{"compound": "Os(0001)-supported Rh₃Au overlayer (applied strain −2%, 110 °C, 10000 Pa)", "method": "Our DFT code (PBE)", "remark": "counted from water less hydrogen", "energy of adsorbed O [eV]": 0.74}
{"compound": "Pt-covered Ir(111) held at 40 °C under 10000 Pa", "method": "VASP (RPBE)", "remark": "counted from water less hydrogen", "energy of adsorbed O [eV]": 1.87}
{"compound": "Cu(111) with a lattice strain of −1% (165 °C, 100 Pa)", "method": "VASP (RPBE)", "remark": "counted from water less hydrogen", "energy of adsorbed O [eV]": 1.08}